With r2SCAN+rVV10, we obtain for a self-trapped electron in CdZn2Te3 (Cc) (remark: no self-trapped carrier was found) an EST of 0.00 eV. Calculations on a self-trapped electron in C11H13ClN2O2 (P21) with r2SCAN+rVV10 (remark: the carrier may be free) yield an EST of 0.17 eV, a level position below the CBM of 0.47 eV and an energy cost of the lattice distortion of 0.30 eV. With r²SCAN, we obtain for a small hole polaron in monoclinic GaLa2N3 (C2/c) (remark: no self-trapped carrier was found) an EST of 0.00 eV. Calculations on a small hole polaron in orthorhombic perovskite yttrium scandate with r²SCAN yield an EST of 0.47 eV, a level energy relative to the VBM (E − E_VBM) of 1.83 eV and an energy cost of the lattice distortion of 1.36 eV.